Calculated properties

BaYNiSe3 [Cmcm]
functional: r2SCAN+rVV10
occupied Se 4p band center relative to the Fermi level: -3.46 eV